Simulation summary

We ran DFT-r2SCAN on GaTi₄N₂ in Cmcm, #63 and found that its ΔH_f is -1.38 eV per atom.